- silver hexaselenohypodiphosphate (#19): r2SCAN energy spacing of the two uppermost valence bands 0.00 eV
- Sc5O2 (#15): HSEsol DOS within ~0.4 eV of EF 0.671 states/eV per atom